Computed values

Formula  Symmetry  observed  Theory  Bandgap at room temperature computed with the r²SCAN functional [eV]
ordered In₀.₅Al₀.₅N  Pmc2₁, #26  In0.5Al0.5N (alloy, wurtzite, P63mc): optical gap = 2.56 eV (film, sputtered on sapphire, degenerate n-type 10^20-10^21 cm-3, Burstein-Moss shifted)  DFT (r2SCAN)  1.50